Calculated properties

Crystal & Symmetry & Theory & Valence-band-edge spin splitting calculated with r²SCAN [meV] & CB-edge spin splitting Δ$_c$ from r2SCAN [meV] & Coefficient of the k-linear term in the conduction-band-edge spin splitting calculated with r2SCAN [eV Å] & r2SCAN Rashba fraction of the CBM spin texture [%] & Proportion of conduction band edge spin polarization along one axis, r2SCAN meta-GGA [%] \\
\hline
CaWON$_2$ & P2$_1$ & r2SCAN with spin-orbit coupling & 8 & 6 & 0.18 & 5 & 75 \\